## orthorhombic BaBiO(BO3) (#62)
r²SCAN shifted to the HSE06 gap results
long-wavelength index of refraction: 1.95
ε_∞: 3.80
refractive index at 589 nm: 1.99
birefringence Δn at long wavelengths: 0.100
birefringence Δn at 589 nm: 0.113
Abbe's number: 32

## tetragonal manganese gold nitride Mn7AuN2 (#123)
DFT-r2SCAN results
spectral position of the reflectivity minimum: 480 nm
reflectance at the dip: 42 %

## Pb2SrS3 (Immm)
SOGGA11 results
remark: without LO-TO splitting
highest Γ-point phonon frequency: 211 cm-1

## monoclinic intermetallic La4Ru2Sn (#9)
DFT-r2SCAN results
occupation n_5s per Sn atom: 1.3
band center ε_5s − E_F of occupied Sn states: -7.20 eV
occupation n_5p per Sn atom: 2.9
band center ε_5p − E_F of occupied Sn states: -1.89 eV

## SrAg10Al2 (Fmmm)
DFT-r2SCAN results
perceptual lightness L*: 91
colour parameter a*: 0.00
b* coordinate in CIELAB colour space: 3
CIELAB chroma C*: 3

## rhombohedral magnesium scandium chromium sulfide Mg2Sc3CrS8 (#166), T/K = 300
DFT-r2SCAN results
a-axis phonon thermal conductivity κ_ph: 12 W m⁻¹ K⁻¹
κ_lat (b axis): 12 W m⁻¹ K⁻¹
c-axis phonon thermal conductivity k_ph: 12 W m⁻¹ K⁻¹

## MgFe2O2(BO3) (Pbam)
r²SCAN+U results
EFG V_zz (Mg): -1.99 ×10²¹ V/m²
η of the EFG at Mg: 0.01
Mg quadrupolar coupling constant C_Q (absolute value): 9.55 MHz
Mg NQR frequency ν_NQR (highest line): 2.87 MHz
EFG V_zz (B): 2.71 ×10²¹ V/m²
η of the EFG at B: 0.05

## 72SiO2-28CaO glass (mol%)
r²SCAN+rVV10 results
remark: a learned potential made the glass; this method failed its lab check; its conductivities tend to be low
harmonic Allen-Feldman heat conductivity at 300 K: 0.817 W m⁻¹ K⁻¹
heat diffusivity at 300 K: 0.430 mm²/s

## monoclinic lithium cadmium cobalt fluoride LiCdCoF6 (#15)
DFT-HSE06 results
calculated direct band gap: 3.94 eV

## tetragonal barium magnesium nickel oxide BaMg30NiO32 (#123)
r²SCAN+U results
m_e* (DOS): 14 m₀
effective conduction band density of states (300 K): 1.3e+21 cm⁻³
energy offset of the next same-spin conduction band: 0.28 eV
hole effective mass m_p*: 5.7 m₀
m_dh*: 8.0 m₀
effective density of states for holes at T = 300 K: 5.6e+20 cm⁻³

## tetragonal intermetallic ZrRh2Cu (#123)
DFT-r2SCAN results
EFG V_zz (Zr): -0.62 ×10²¹ V/m²
η of the EFG at Zr: 0.00
Zr quadrupolar coupling constant C_Q (absolute value): 2.65 MHz
Zr NQR frequency ν_NQR (highest line): 0.795 MHz
EFG V_zz (Rh): -7.94 ×10²¹ V/m²
η of the EFG at Rh: 0.02

## hexagonal magnesium molybdenum nitride MgMoN2 (#194), (11-20) biaxial strain, ε = +0.8%
PET-OMat-S (machine-learned potential) results
wavenumber of the lowest-lying optical phonon at the Brillouin zone centre (negative if imaginary): 108.5 cm-1
average κ_L at 300 K: 44.52 W m⁻¹ K⁻¹
κ_L (⊥ c, 300 K): 56.27 W m⁻¹ K⁻¹
c-axis component of the lattice thermal conductivity tensor at 300 K: 21.01 W m⁻¹ K⁻¹
κ_l,avg (300 K, no isotope scattering): 52.65 W m⁻¹ K⁻¹

## orthorhombic intermetallic MgRh3 (#44)
DFT-r2SCAN results
theoretical density: 9.79 g/cm3
E_hull (compound itself excluded from the hull): -11 meV per atom
cohesive energy (E_coh): 4.77 eV per atom
electronic DOS g(E_F): 0.60 per eV per atom

## Cu4SiP8 (I41/a), interstitial H, in the growth that favours it most
r²SCAN with HSE06 band edges results
defect formation energy at the valence band maximum (q = +1): 0.72 eV
defect formation energy at the valence band maximum (q = -1): 3.26 eV

## cubic SrLu2O4 (strontium lutetium oxide) (#227), T/K = 300
DFT-r2SCAN results
cubic anharmonic force as a percentage of the harmonic force at classical thermal displacements: 16
four-phonon share of heat-carrying phonon scattering in per cent: 3
100 × κ_C/(κ_P + κ_C): 4

## monoclinic C3H8CuN2O4 (#14)
r²SCAN+rVV10 results
E_above_hull: 406 meV per atom
cohesive energy (E_coh): 4.07 eV per atom
theoretical density: 2.18 g/cm3